Compound & Symmetry & Functional & Result \\
\hline
C4H11Br2N & #62 & r2SCAN+rVV10 & first-neighbor distance r(C–H) 1.09 Å; first-neighbor distance r(C–N) 1.49 Å; first-neighbor distance r(C–Br) 1.95 Å; first-neighbor distance r(H–Br) 2.74 Å \\
Y2Pd3PtGe4 & #21 & DFT-PBEsol & electronic density of states near the Fermi level (within about 0.4 eV) 0.497 states/eV per atom \\